First-principles data

orthorhombic Au3 La3 Mg2 Sn1 (001) surface (Amm2), outermost layer Sn, subsurface 2 La and, on the other side, outermost layer 2 Mg, subsurface Au
functional: r2SCAN
mean surface energy: 0.87 J/m²
mean tensile surface stress averaged over directions: 0.9 N/m